Calculated properties

palladium selenide Pd6Se (space group P4/mmm, No. 123) by DFT-PBE => magnetic moment per formula unit 0.00 μB
BaNiF4 (barium nickel fluoride) (space group Cmc21, No. 36) by DFT-PBEsol (remark: other calculations of this phase find no net moment) => net moment 2.00 μB/formula unit